Formula	Symmetry	Method	Vibrational entropy S_vib at T = 50 K [J/(mol K)]	Vibrational entropy S_vib at T = 100 K [J/(mol K)]	Vibrational entropy S_vib at T = 200 K [J/(mol K)]	Vibrational entropy S_vib at T = 298 K [J/(mol K)]	Vibrational entropy S_vib at T = 600 K [J/(mol K)]	Vibrational entropy S_vib at T = 1000 K [J/(mol K)]	measured
Zr2RuPtSb2	I-42d	r2SCAN meta-GGA	16.8	64.8	146.4	201.6	303.0	378.6	-
Ac3O4I	P4/mmm	r2SCAN meta-GGA	40.0	98.4	189.6	256.8	386.4	486.4	-
1T-GeI2	-	r2SCAN+rVV10	35.1	75.6	123.9	153.0	204.9	243.0	standard entropy = 32 cal/(mol K) (298.15 K)
HoPS4	I4_1/acd	r2SCAN meta-GGA	19.2	57.6	123.0	171.0	267.0	341.4	-
CaFe2O4-type Ga2CaO4	-	r2SCAN meta-GGA	3.5	21.0	72.1	119.7	225.4	310.8	-
Ba2MnO6H6	P2_1/c	r2SCAN+U	28	88	201	291	483	640	-
SnHfSe4	C2/m	r2SCAN+rVV10	40.2	100.2	187.8	244.2	346.8	422.4	-
Mo2YCaO8	I-4	r2SCAN+U	17	62	162	244	421	566	-